Task: estimate the PET-OMAD-S (machine-learned potential) result for AgCuHgSiSe4 in I-4, no. 82.
Answer: unit cell volume 375.6 Å³, number of atoms in the cell 16 and volume per atom 23.48 Å³

Task: estimate the PBE result for lutetium platinum silicide (LuPtSi) in P-62m, no. 189.
Answer: unit cell volume 158.5 Å³ and number of formula units Z 3

Task: estimate the LDA result for Hg4S2SeTe in Amm2.
Answer: unit cell volume 440.9 Å³, number of formula units Z 2 and volume per atom 27.56 Å³

Task: estimate the r²SCAN result for barium silver fluoride (Ba2AgF8) in Immm, no. 71.
Answer: unit cell volume 337.5 Å³ and number of formula units Z 2

Q: What does rVV10 give for cubic SrCl2?
A: The unit cell volume (Z = 4) is 340.6 Å³.

Task: estimate the PBEsol result for LaSi2TaO8 in I-4m2, no. 119.
Answer: unit cell volume (Z = 2) 281.8 Å³

Task: estimate the r²SCAN result for the Ti-Ni-Ga compound TiNi2Ga in P4/mmm, no. 123.
Answer: unit cell volume 50.92 Å³ and number of formula units Z 1

Task: estimate the PET-OMAD-S (machine-learned potential) result for ordered In0.8Al0.2Sb in R3m, no. 160.
Answer: unit cell volume (hexagonal axes, 30 atoms) 1004 Å³

Q: What does r²SCAN give for Ga-I?
A: The unit cell volume (8 atoms) is 153.6 Å³ and the volume per atom is 19.20 Å³.

Task: estimate the r²SCAN result for Cs3Cu2Cl3IBr in I-4m2, no. 119.
Answer: unit cell volume (Z = 2) 693.4 Å³

Task: estimate the SevenNet-l3i5 (machine-learned potential) result for cadmium magnesium copper arsenide (Cd3Mg2Cu2As4) in P-3m1, no. 164.
Answer: unit cell volume 226.0 Å³ and number of atoms in the cell 11

Q: What does PBE give for β-NiZn in Pm-3m, no. 221?
A: The unit cell volume (Z = 1) is 24.25 Å³ and the volume per atom is 12.12 Å³.

Task: estimate the PBEsol result for the Ba-Cd compound Ba5Cd6 in P-6m2, no. 187.
Answer: unit cell volume 375.8 Å³ and number of formula units Z 1

Q: What does HSE06 give for Li2CuTaTe2S2 in Cmm2, no. 35?
A: The unit cell volume (16 atoms) is 464.0 Å³.

Task: estimate the optB86b-vdW result for (SeOCl2)(BrCl)2 in P1.
Answer: unit cell volume (8 atoms) 233.0 Å³ and volume per atom 29.12 Å³

Q: What does PET-OMAD-S (machine-learned potential) give for niobium hydride (Nb2H) in C222, no. 21?
A: The unit cell volume is 76.40 Å³, the number of atoms in the cell is 6 and the volume per atom is 12.73 Å³.

Task: estimate the PBE result for CsKZnS2O6 in R3m, no. 160.
Answer: unit cell volume (hexagonal axes, Z = 3) 552.2 Å³ and volume per atom 16.73 Å³

Task: estimate the r²SCAN+rVV10 result for Sr2Ge3O8 in P-1, no. 2.
Answer: unit cell volume 165.8 Å³ and number of formula units Z 1

Q: What does PBE give for lithium lead silicide (Li2PbSi) in P63/mmc, no. 194?
A: The unit cell volume (8 atoms) is 180.0 Å³.

Q: What does PET-OMat-S (machine-learned potential) give for Pt2S2SeTe in Cm (remark: doubtful: it relaxed to a cell whose proportions differ from the given one's by over 8%)?
A: The unit cell volume is 264.0 Å³, the number of formula units Z is 2 and the volume per atom is 22.00 Å³.

Q: What does HSE06 give for CoAg5 in P4/mmm?
A: The unit cell volume (6 atoms) is 101.8 Å³.

Q: What does r²SCAN give for SnGe4S2Te3 in I4mm, no. 107?
A: The unit cell volume (20 atoms) is 524.1 Å³.

Q: What does r²SCAN give for the La-Mg-Pd compound LaMg11Pd in C2/m, no. 12?
A: The unit cell volume (26 atoms) is 591.8 Å³.

Q: What does LDA give for MoPt2Se3Te3 in P3m1, no. 156?
A: The unit cell volume (9 atoms) is 200.4 Å³.

Q: What does AM05 give for scheelite LiGdF4?
A: The unit cell volume (Z = 4) is 300.5 Å³.

Task: estimate the SCAN result for titanite-type CaSi2O5.
Answer: unit cell volume (32 atoms) 319.4 Å³ and volume per atom 9.980 Å³

Task: estimate the r²SCAN result for Pd3Ag2CuSn2 in Pmm2.
Answer: unit cell volume (Z = 1) 132.0 Å³

Q: What does vdW-DF3-opt2 give for HfSn2S4Se2 in Cm, no. 8?
A: The unit cell volume (18 atoms) is 431.1 Å³.

Task: estimate the r²SCAN result for titanium niobium molybdenum telluride (Ti2Nb7MoTe16) in P-6m2, no. 187.
Answer: unit cell volume (Z = 1) 677.6 Å³

Q: What does r²SCAN give for Mg2Hg2Se3Te in R3m, no. 160?
A: The unit cell volume (hexagonal axes) is 709.3 Å³ and the number of formula units Z is 3.

Task: estimate the HSE06 result for the Ag-Cu-Ni-In compound Ag6CuNiIn4 in Cm, no. 8.
Answer: unit cell volume (24 atoms) 432.2 Å³

Task: estimate the PBEsol result for CuBC4N4 in P-43m.
Answer: unit cell volume 155.6 Å³, number of atoms in the cell 10 and volume per atom 15.56 Å³